DFT results

Formula & Symmetry & Functional & Magnetic moment [μB per formula unit] \\
\hline
tetragonal Co2B & I4/mcm & HSEsol & 2.89 \\